DFT results

## zincblende AlP, Al_P
r2SCAN with HSE06 band edges results
remark: further charges may be stable
relaxation energy E_rel (hole capture, initial charge 0): 0.37 eV
average phonon energy ⟨ħω⟩ for hole trapping at a defect of charge 0: 33 meV
lower bound on the Huang–Rhys factor S for hole capture in charge state 0: 11.1

## orthorhombic Hg2CdSe2S [Cmc21, #36]
r2SCAN with spin–orbit coupling results
remark: The undoped crystal's own electrons and holes change the coefficient by 10 μV/K or more up to 10¹⁹ per cm³ at 300 K, up to 10¹⁹ at 600 K and up to 10²⁰ at 900 K, and the second set's often at heavier doping and lower temperature too. Those values, of which some even have their sign reversed, hang on the gap, and on giving electrons and holes the same relaxation time. r2SCAN usually makes a gap too narrow. HSE06 gives these bands a gap of 0.54 eV
undoped Seebeck coefficient at 300 K: -136 μV/K
undoped Seebeck coefficient at 600 K: -106 μV/K
undoped Seebeck coefficient at 900 K: -95 μV/K